| Formula | Symmetry | Theory | Remark | Result |
|---|---|---|---|---|
| Sr4VO6 | R-3c | r²SCAN | - | volume of the unit cell (hexagonal axes, 66 atoms) 961.0 Å³ |
| hexagonal Hf4GeN3 | P6_3/mmc | r2SCAN+rVV10 | - | unit cell volume (16 atoms) 212.3 Å³ |
| orthorhombic Hf3ZrO8 | Amm2 | GGA-PBE | - | conventional cell volume (24 atoms) 274.4 Å³ |
| tetragonal ZrAuSn2 | P4/mmm | PET-MAD-S 1.6 (machine-learned potential) | - | unit-cell volume (4 atoms) 84.46 Å³ |
| L10 VRh | - | r²SCAN | - | unit cell volume (Z = 1) 26.80 Å³ |
| CoPt5 | P-62m | MEAM (force field) | - | unit-cell volume 87.62 Å³; number of atoms in the cell 6 |
| monoclinic CuCd2TeO6 | C2/m | r²SCAN | - | cell volume V (Z = 2) 240.4 Å³ |
| monoclinic Ga2Si2O7 | C2/m | r²SCAN | - | unit cell volume 228.5 Å³; number of formula units Z 2 |
| orthorhombic Hf4TiAl3 | Fmmm | CHGNet 0.3.0 (machine-learned potential) | - | unit-cell volume 615.3 Å³; number of atoms in the cell 32; volume per atom 19.23 Å³ |
| monoclinic SnH2F2 | P2_1 | rVV10 | - | volume of the unit cell (10 atoms) 149.1 Å³; volume per atom 14.91 Å³ |
| trigonal Nb2WMoCo8 | P3m1 | HSE | doubtful: a missing or small moment may come from starting with too little spin, or none | cell volume V (12 atoms) 143.3 Å³ |
| Pd2AuCoSn4 | P-3m1 | GGA-PBEsol | - | conventional cell volume (8 atoms) 155.8 Å³ |